Simulation summary

Q: What does r²SCAN give for monoclinic Sr2LaTaO6 (space group No. 12)?
A: The directionally averaged hole effective mass (harmonic mean) is 3.225 m0.

Q: What does mBEEF give for monoclinic K2AcSbTe4 (space group No. 10)?
A: The directionally averaged hole effective mass (harmonic mean) is 0.707 m0.

Task: estimate the MGGAC result for monoclinic AgAl2O3Cl (space group No. 8) (remark: doubtful).
Answer: directionally averaged hole effective mass (harmonic mean) 1.633 m0

Task: estimate the WC result for monoclinic InAl3AsSb3 (space group No. 8).
Answer: directionally averaged hole effective mass (harmonic mean) 0.134 m0

Q: What does GGA-PBEsol give for CaAl2S4 (space group I422) (remark: doubtful)?
A: The directionally averaged hole effective mass (harmonic mean) is 1.090 m0.

Q: What does r²SCAN give for monoclinic PbWO5 (space group No. 8) (remark: doubtful)?
A: The directionally averaged hole effective mass (harmonic mean) is 1.878 m0.

Q: What does r²SCAN give for orthorhombic HgZnS2 (space group No. 31) (remark: doubtful)?
A: The directionally averaged hole effective mass (harmonic mean) is 0.310 m0.

Task: estimate the HISS result for a 2D sheet of monoclinic Mg2MnCl6 (space group No. 12) (2 ML).
Answer: directionally averaged hole effective mass (harmonic mean) 1.095 m0 and maximum site-projected spin moment 4.639 Bohr magnetons